Computed values

Task: estimate the r²SCAN result for CdMg3Zn2O6 (No. 8).
Answer: Zn–neighbour distance averaged over the 4 closest atoms 1.992 angstrom and Mg–neighbour distance averaged over the 4 closest atoms 1.979 angstrom